Simulation summary

t-zirconium oxide, point defect Fe_i, at the allowed chemical potentials that minimize its formation energy by r²SCAN with HSE06 band edges (remark: further charges may be stable) => formation energy at the VBM for charge state +4 -8.14 eV, formation energy at the VBM for charge state +3 -6.01 eV, formation energy at the VBM for charge state +2 -3.40 eV, formation energy at the VBM for charge state +1 -0.43 eV, formation energy at the VBM for charge state 0 4.40 eV
bismuth rhodium selenide (BiRhSe) (P2_13), point defect S_Se, at the allowed chemical potentials that minimize its formation energy by r²SCAN with HSE06 band edges => formation energy at the VBM for charge state 0 0.11 eV